CsPdS [C2/m]
functional: r²SCAN+rVV10
electronic DOS at the Fermi energy: 0.22 per eV per atom

lithium ytterbium sulfide [R-3m]
functional: r2SCAN
electronic DOS at the Fermi energy: 0.44 per eV per atom

CaCu4Mg [F-43m]
functional: r2SCAN
electronic DOS at the Fermi energy: 0.55 per eV per atom

Ni12SnB5 [Immm]
functional: r2SCAN
electronic DOS at the Fermi energy: 0.52 per eV per atom

As3GeRh6Sr [P-6m2]
functional: r2SCAN
electronic DOS at the Fermi energy: 0.44 per eV per atom

AuNiZn6 [C2/m]
functional: r2SCAN
electronic DOS at the Fermi energy: 0.25 per eV per atom

Al12Pd6Sr [R-3m]
functional: r2SCAN
electronic DOS at the Fermi energy: 0.19 per eV per atom

PtSiTa [P-62m]
functional: r2SCAN
electronic DOS at the Fermi energy: 0.52 per eV per atom

Ca5Zn2Al [I4/mcm]
functional: r2SCAN
electronic DOS at the Fermi energy: 0.70 per eV per atom

VRh6Pt [P4/mmm]
functional: r2SCAN
electronic DOS at the Fermi energy: 1.05 per eV per atom

CoCrTa [Imma]
functional: r2SCAN
electronic DOS at the Fermi energy: 0.91 per eV per atom

Sr3Pd2Bi4 [C2/m]
functional: r²SCAN+rVV10
electronic DOS at the Fermi energy: 0.21 per eV per atom

Al3Ir2NiTiZr2 [Amm2]
functional: r2SCAN
electronic DOS at the Fermi energy: 0.31 per eV per atom

Pt2Sc2Sr [I4/mmm]
functional: r2SCAN
electronic DOS at the Fermi energy: 0.56 per eV per atom

O6Pd2Te [P42/mnm]
functional: r2SCAN
electronic DOS at the Fermi energy: 0.16 per eV per atom

Cu2La3Ni [Pnma]
functional: r2SCAN
electronic DOS at the Fermi energy: 0.92 per eV per atom

Ba2BiInP [P21/m]
functional: r²SCAN+rVV10
electronic DOS at the Fermi energy: 0.51 per eV per atom

GaIn5Sr [P4/mmm]
functional: r2SCAN
electronic DOS at the Fermi energy: 0.37 per eV per atom

Fr2Hg3Po2 [C2/m]
functional: r²SCAN+rVV10
electronic DOS at the Fermi energy: 0.005 per eV per atom

As3Ca2HfRh4 [P-4m2]
functional: r2SCAN
electronic DOS at the Fermi energy: 0.39 per eV per atom

Ge2IrMg [Cmcm]
functional: r2SCAN
electronic DOS at the Fermi energy: 0.25 per eV per atom

Fe3Rh12Zn [P4/mmm]
functional: r2SCAN
electronic DOS at the Fermi energy: 0.81 per eV per atom

NiPt3Si4Y2 [P-4m2]
functional: r2SCAN
electronic DOS at the Fermi energy: 0.48 per eV per atom

Pd3Pt3Zr2 [Pmmm]
functional: r2SCAN
electronic DOS at the Fermi energy: 0.15 per eV per atom